{"formula": "WNi₂Si₃", "sg": "Pmc2₁", "case": "ε_biax = +0.75% in the (100) plane", "xc": "DFT (r2SCAN)", "longest distance from W to its first shell of neighbours [Å]": 2.881, "strain normal to the (100) plane [%]": -0.651}